Computed values

C2 O6 Rb1 Sc1 (C2/c) by r2SCAN → volumetric mass density 3.12 g/cm³, energy relative to competing phases 11 meV atom⁻¹, cohesive energy (E_coh) 5.94 eV per atom
Cu2 F4 O2 Ru1 (C2/m) by PBEsol → computed E_gap 0.6 eV
TiCo2H6 (Immm) by r2SCAN → K_0 99 GPa
Ge1 In1 Ni2 (P21/m) by r2SCAN → number of electrons in occupied 3d states per Ni atom 8.9, Ni 3d-band center vs. E_F (occupied states) -2.08 eV, number of electrons in occupied 5s states per In atom 1.2, In 5s-band center vs. E_F (occupied states) -5.50 eV, number of electrons in occupied 5p states per In atom 2.1, In 5p-band center vs. E_F (occupied states) -3.47 eV
Zr51Al28Si21 metallic glass by r2SCAN (remark: a learned potential made the glass; not converged) → thermoelectric power at room temperature -1.8 μV/K
Ca1 Ge2 Ni1 (Cmcm) by phonons alone in r²SCAN, at 300 K → electron λ_mfp (300 K, r2SCAN) 6.4 nm
Ca1 H6 Ru1 Sr1 (F-43m) by rMS-RPBEl → average electron effective mass 0.75 m_0
aluminum orthotantalate (AlTaO4) (C2/m) by r2SCAN → rate of change of the band gap with pressure 6.8 meV/GPa, computed band gap volume deformation potential -1.37 eV, computed slope of the minimum direct gap vs. ln(V/V_0) -2.00 eV, bulk modulus (K) 201 GPa
CoCrO4·H2O (C2/c) by r²SCAN+U → energy above the ground-state hull 0.0 meV atom⁻¹, volumetric mass density 3.29 g/cm³
Zn3Mo2O9 (P21/m), Mo on Zn's site, site 2e at 0.35 0.25 0.2 by r²SCAN with HSE06 band edges → 300 K emission peak width (FWHM) for capture of a VBM hole by the +1 charge state 0.67 eV
Ag1 Ga2 Li1 Te4 (I-42m) by BEEF-vdW → ΔH_f -0.4 eV per atom
In8 Sr2 Zn1 (P4/mmm) by r2SCAN → computed E_gap 0.0 eV
SiS2-type beryllium diiodide by HSE06@PBE → computed minimum direct band gap 4.998 eV
I6 Mn2 Pd1 (P-31m) by HSE06 → largest unsigned sphere-projected magnetic moment among manganese sites 4.62 μB, largest unsigned sphere-projected magnetic moment among palladium sites 1.01 μB
bixbyite diindium trioxide (Ia-3), Si–vacancy complex (Si_In–v_In) by r2SCAN (remark: the host may rearrange around Si_In–v_In(+1)) → metastable (0/+1) level relative to the valence band maximum 1.16 eV
orthorhombic tin(II) telluride (#62), neodymium replacing tin by HSE06 (remark: 4f levels left out) → (0/+1) level relative to the valence band maximum 0.47 eV, (0/+1) level's depth below the conduction band minimum 0.00 eV
F11 In1 Ta2 (Ibam) by r2SCAN → number of electrons in occupied 2p states per F atom 5.5, centre of gravity of the occupied F 2p states with respect to the top of the valence band -4.59 eV
B6 Fe1 O18 Sr6 Y1 (R-3) by r²SCAN+U → depth of the other spin channel's band edge below the valence band maximum 0.15 eV, conduction band edge splitting ΔE_c between spin channels 2.84 eV
Cu2Cl3 (Cc) by HSE06 → computed E_gap 0.5 eV
F6 Ga1 Mn1 Rb1 (P312) by HSE06 → computed E_gap 5.1 eV
Au1 Ge1 La1 (P-6m2) by HSE06 → computed E_gap 0.0 eV
Ba1 S4 Sn2 (Pnma) by r²SCAN+rVV10 → elastic modulus c44 10.2 GPa, elastic modulus c55 12.7 GPa, elastic modulus c66 7.3 GPa
NbFe6Ge6 (P6/mmm), (0001) surface, ending in 2 Ge over Ge and, on the other side, ending in Ge over 3 Fe by r2SCAN → average surface energy 1.20 J/m2, mean tensile surface stress averaged over in-plane directions 2.5 N/m
Rh2 Ru1 Zn1 (P4/mmm) by r2SCAN → worst-axis ρ_0λ 12.9 ×10⁻¹⁶ Ω m²
Cr2 Fe1 Pt9 (P4/mmm) by r2SCAN (remark: metallic, and in good metals electrons carry most of the heat) → Pugh ratio (K/G) 2.57, compressional wave velocity 4.54 km s⁻¹, transverse acoustic velocity 2.30 km s⁻¹, mean sound speed 2.57 km s⁻¹, Debye temp. 312 K, κ_min 0.84 W m-1 K-1
CdZnSe2 (P-4m2) by HSE06 with spin–orbit coupling → thermoelectric power of the undoped crystal parallel to the a axis at 900 K -689 μV/K, S_c (undoped, 900 K) -713 μV/K
C8H10Cl2O2Ru (P-1) by HSE06 → computed minimum direct band gap 3.59 eV, computed band gap with SOC 3.58 eV
N4 Pu1 Sm2 (Pbam) by r2SCAN → hole eff. mass (c direction) 2.4 m_0, m_h* (∥ b) 35 m_0
SiO2 (001) [I-42d] (distorted by relaxation)/ZrN (100) [Fm-3m] interface by r²SCAN+rVV10 (remark: this method missed its lab check) → static relative permittivity of the film normal to the interface 4.13
YH2S2Cl (P21/m) by PBEsol → static ε_r 8
Cd2 In1 Sb1 Te2 (Pmn21) by HSE06 → computed minimum direct band gap 0.96 eV
B6 Fe3 Y4 (C2/m) by r2SCAN → phonon contribution to the Helmholtz free energy (T = 50 K) 70 meV atom⁻¹, phonon contribution to the Helmholtz free energy (T = 100 K) 68 meV atom⁻¹, phonon contribution to the Helmholtz free energy (T = 200 K) 58 meV atom⁻¹, phonon contribution to the Helmholtz free energy (T = 298 K) 41 meV atom⁻¹, phonon contribution to the Helmholtz free energy (T = 600 K) -47 meV atom⁻¹, phonon contribution to the Helmholtz free energy (T = 1000 K) -219 meV atom⁻¹